Simulation summary

- ordered Zr0.5Ti0.5Se2 in P2/m, No. 10: r2SCAN+rVV10 elastic constant (C11) 122 GPa, elastic constant (C12) 26.7 GPa, elastic constant (C13) 10.4 GPa, elastic constant (C22) 122 GPa, elastic constant (C23) 10.4 GPa, elastic constant (C33) 39.8 GPa
- (110)-oriented Al2SiTe surface in I-42d, No. 122, slab thickness = 18.9 Å: optB88-vdW surface electron affinity 4.3 eV
- Rh4IrPd in P4/mmm, No. 123: DFT (r2SCAN) width of hyperbolic range 0.00 eV, mean interband ε2 from 800 to 2500 nm 77
- Y2AuGa in Amm2, No. 38: DFT (r2SCAN) interband ε2 (3 eV) 6.2, interband ε2 (5 eV) 7.9
- Ba4Hf3PbO12 in P4/mmm, No. 123: DFT (r2SCAN) lowest optical phonon at the zone centre (negative if imaginary) 54.63 cm⁻¹, mean electronic relative permittivity 4.617, long-wavelength refractive index (mean over directions) 2.149
- Hf2Rh3In in P4/mmm, No. 123: DFT (r2SCAN) nearest neighbours (Hf–Rh) 2.75 Å, nearest neighbours (Rh–In) 2.85 Å
- KTcCl3 in C2/c: r2SCAN+rVV10 electrons per atom (filled shells, K 3p) 6.0, band centre from the valence band top (filled shells, K 3p) -13.56 eV, electrons per atom (filled shells, Tc 4d) 5.7, band centre from the valence band top (filled shells, Tc 4d) -2.90 eV, electrons per atom (filled shells, Cl 3p) 5.5, band centre from the valence band top (filled shells, Cl 3p) -3.80 eV
- Ag2BeSnSe4 in I-4, No. 82: r2SCAN + SOC (remark: The undoped crystal's own electrons and holes change the coefficient by 10 μV/K or more up to 10¹⁸ per cm³ at 900 K, and the second set's often at heavier doping and lower temperature too. Those values hang on the gap, and on giving electrons and holes the same relaxation time. r2SCAN usually makes a gap too narrow. HSE06 gives these bands a gap of 1.39 eV) undoped conductivity over relaxation time (a, 600 K) 0.0012 ×10¹⁸ per Ω m s, undoped conductivity over relaxation time (a, 900 K) 0.038 ×10¹⁸ per Ω m s, undoped conductivity over relaxation time (c, 600 K) 0.0012 ×10¹⁸ per Ω m s, undoped conductivity over relaxation time (c, 900 K) 0.038 ×10¹⁸ per Ω m s
- CrTiTaO6 in P-31c, No. 163: r2SCAN+U Neel temperature 15 K, mean field temperature 19 K, Curie Weiss temperature -6.0 K, magnon bandwidth 3.9 meV, fastest magnon speed 1.4 km/s, slowest magnon speed 1.1 km/s
- Rb4Ac3PuS8 in R-3m, No. 166: r2SCAN+rVV10 electron density of states mass 8.2 m_e, effective density of conduction states at 300 K 5.9e+20 per cm³, distance to the next conduction band of its spin 0.00 eV, distance to the conduction bottom of the other spin 0.70 eV, hole density of states mass 12 m_e, effective density of valence states at 300 K 1.1e+21 per cm³
- Mo2WAl in Fm-3m, No. 225: PBEsol+DMFT largest lasting moment of a d shell in the paramagnet 0.183 μB, largest instantaneous moment of a d shell 1.776 μB, mass enhancement of the quasiparticles 1.132
- Sr2ZrVO6 in P-1, No. 2: r2SCAN+U shifted to the HSE06 gap refractive index at long wavelengths 2.12, electronic permittivity 4.51, refractive index at 589 nm 2.20, birefringence at long wavelengths 0.077, birefringence at 589 nm 0.103, onset of direct absorption at 1 per μm 2.49 eV
- LiRaLaTeO6 in F-43m, No. 216: r2SCAN shifted to the HSE06 gap onset of direct absorption at 10 per μm 5.33 eV, direct absorption at 589 nm 0.00 per μm, efficiency of an ideal solar cell 0.5 μm thick by direct absorption 0.0 %
- Se0.71Ag0.22In0.07 glass: r2SCAN+rVV10 (remark: a learned potential made the glass; this method failed its lab check; its conductivities tend to be low) Allen-Feldman thermal conductivity at 300 K 0.179 W/(m K), thermal diffusivity at 300 K 0.114 mm²/s
- kieserite (MgSO4·H2O), vacancy on the H sublattice: r2SCAN with HSE06 band edges unpaired electrons (charge 0) 1, unpaired electrons (charge -1) 0.00
- Ag2HfF6 in P-62m, No. 189, free carriers (electrons): HSE06 + SOC Seebeck coefficient at 900 K (doping 1e+18 per cm³) -561 μV/K, Seebeck coefficient at 900 K (doping 1e+19 per cm³) -364 μV/K, Seebeck coefficient at 900 K (doping 1e+20 per cm³) -177 μV/K